First-principles data

crystal, symmetry, system, functional, formation energy from competing phases (BEEF-vdW) [meV atom⁻¹]
CaSiB, P6̄m2, compare: mixture, BEEF-vdW against the same mixture, 98
Li-Cu-Sn compound LiCu₂Sn, P6₃/mmc, compare: mixture, BEEF-vdW against the same mixture, 1